Computed values

With DFT (PBE), we obtain for Sm4Ni7Ge6 (space group Im-3m) a volume of the conventional unit cell (34 atoms) of 574.6 Å³.

With r2SCAN+rVV10, we obtain for Cu4Te3Se (space group Pmm2) a volume of the unit cell of 173.2 Å³ and a number of atoms in the cell of 8.

With SOGGA, we obtain for ordered Sn0.375Ge0.625 (space group P-43m) a unit-cell volume (8 atoms) of 213.8 Å³.

With rVV10, we obtain for ScPoBr (space group Pmmn) a unit cell volume (Z = 2) of 193.4 Å³.